{"formula": "TiP", "sg": "P63/mmc", "xc": "r²SCAN", "density [g/cm³]": 4.13, "energy above competing phases [meV/atom]": 47, "cohesive energy [eV/atom]": 5.30, "states at Fermi level [per eV per atom]": 0.74, "lab value": "TiP (phase not stated): density = 4.08 g/cm³ (hexagonal)"}
{"formula": "hexagonal AuCsTe", "sg": "P-6m2", "xc": "r2SCAN+rVV10", "density [g/cm³]": 7.09, "energy above competing phases [meV/atom]": 25, "cohesive energy [eV/atom]": 3.13, "states at Fermi level [per eV per atom]": 0.03}